First-principles data

According to HSE06 with spin-orbit coupling, PbPtSe in P2₁3 has an energy gap E_g from HSE06 with spin-orbit interaction of 0.06 eV.
At the HSE06 with spin-orbit coupling level, SrPo₃ in C2/m shows an energy gap E_g from HSE06 with spin-orbit interaction of 0.00 eV, a signed inversion gap at the HSE06 level (positive if normal, negative if inverted) of -1.09 eV and a topologically nontrivial band gap calculated with HSE06 of 0.00 eV.